Calculated properties

According to r2SCAN, In2SeBrCl3 [Fmm2] has a volume of the unit cell (28 atoms) of 895.5 Å³.
According to HSE06, W2VC3 [Cm] has a volume of the unit cell (Z = 2) of 118.6 Å³ and a volume per atom of 9.880 Å³.